| crystal | space group | theory | remark | result |
|---|---|---|---|---|
| Li2EuGeS4 | I-42m, #121 | r2SCAN0 | - | volume of the unit cell (Z = 2) 330.4 Å³ |
| Ba2LaAcO4Br2 | Amm2, #38 | DFT-HSE06 | - | unit-cell volume (20 atoms) 501.8 Å³; volume per atom 25.09 Å³ |
| IrPtSi2 | Pmc21, #26 | PET-OMAD-S (machine-learned potential) | - | cell volume V (8 atoms) 115.9 Å³ |
| BaThRh2 | Pmmn | DFT-r2SCAN | - | cell volume 213.1 Å³; number of atoms in the cell 8 |
| YScAl4N6 | Pm, #6 | DFT-PBE | - | unit cell volume (12 atoms) 129.1 Å³; volume per atom 10.76 Å³ |
| Sc3Zr2 | C2/m, #12 | DFT-r2SCAN | - | volume of the conventional unit cell (Z = 4) 484.0 Å³ |
| Li5Cu3 | P4/mmm, #123 | DFT-r2SCAN | doubtful: two programs disagree under PBEsol | unit cell volume 111.6 Å³; number of formula units Z 1 |
| RbCrBr3 | P21/c, #14 | r2SCAN+rVV10 | - | volume of the unit cell (20 atoms) 594.0 Å³; volume per atom 29.70 Å³ |
| CeYPaO6 | P3m1 | DFT-r2SCAN | - | cell volume 118.5 Å³; number of atoms in the cell 9 |
| NbW3O8 | P1, #1 | DFT-r2SCAN | - | cell volume (12 atoms) 135.1 Å³ |
| ZrSSe | P3m1 | DFT (LDA) | - | unit cell volume (Z = 1) 66.71 Å³ |
| TiMn2Fe5 | I4/mmm, #139 | MACE-MPA-0 (machine-learned potential) | - | unit cell volume (16 atoms) 186.3 Å³ |
| WPt3Si4 | Pm | DFT-PBE | - | volume of the conventional unit cell 122.3 Å³; number of atoms in the cell 8 |
| NbMo3 | P2/m, #10 | SevenNet-0 (machine-learned potential) | - | cell volume 66.00 Å³; number of atoms in the cell 4 |
| ZnCd2F2Br4 | Immm | DFT-r2SCAN | - | unit cell volume (Z = 2) 496.8 Å³; volume per atom 27.60 Å³ |
| anatase titanium dioxide | I41/amd, #141 | GFN1-xTB (tight binding) | - | unit-cell volume 122.1 Å³; number of atoms in the cell 12; volume per atom 10.17 Å³ |
| ScHf2Ti6N11 | C2/m | DFT-PBEsol | - | volume of the unit cell 436.0 Å³; number of formula units Z 2 |
| AlRe4O12 | P21/c, #14 | DFT-r2SCAN | - | cell volume V 366.9 Å³; number of atoms in the cell 34 |
| AsSeCl | P63mc, #186 | r2SCAN+D3(BJ) | - | volume of the unit cell 143.9 Å³; number of atoms in the cell 6 |
| RbBiFe2O5 | P2/c, #13 | r2SCAN+rVV10 | - | unit cell volume (Z = 2) 268.2 Å³ |
| Sr3VAsO8 | R3m | DFT-r2SCAN | - | unit cell volume (hexagonal axes) 545.5 Å³; number of formula units Z 3; volume per atom 13.99 Å³ |
| ZrNb2C3 | Immm, #71 | DFT-r2SCAN | - | cell volume V 141.5 Å³; number of atoms in the cell 12 |
| Y2ZrS5 | Pnma, #62 | r2SCAN+rVV10 | - | cell volume V 646.1 Å³; number of formula units Z 4 |
| SnSi2GeO8 | P2, #3 | DFT-PBEsol | - | unit cell volume (12 atoms) 109.3 Å³; volume per atom 9.110 Å³ |
| Hf2Sn2SeS | P4mm, #99 | DFT-r2SCAN | - | cell volume V (6 atoms) 126.2 Å³; volume per atom 21.04 Å³ |
| Sn2Hg2SeTe3 | R-3m, #166 | PET-MAD-S 1.6 (machine-learned potential) | - | unit cell volume (hexagonal axes) 698.5 Å³; number of formula units Z 3; volume per atom 29.10 Å³ |
| Hf4Ta3C7 | C2/m, #12 | rev-vdW-DF2 | - | volume of the conventional unit cell 328.8 Å³; number of atoms in the cell 28 |
| HgZn4Se5 | I-4, #82 | r2SCAN+rVV10 | - | unit cell volume (20 atoms) 471.2 Å³ |
| Sr3LaSi8 | P-4m2, #115 | DFT-r2SCAN | - | unit-cell volume (12 atoms) 271.1 Å³ |
| La3ScO6 | R-3 | DFT-HSE06 | - | unit-cell volume (hexagonal axes) 984.6 Å³; number of formula units Z 6 |
| CdGa4P4Se | R3m, #160 | DFT-r2SCAN | - | volume of the unit cell (hexagonal axes, Z = 3) 649.3 Å³ |
| Be9Te6Se2Br2 | Pmm2, #25 | r2SCAN+rVV10 | - | unit cell volume (19 atoms) 410.2 Å³ |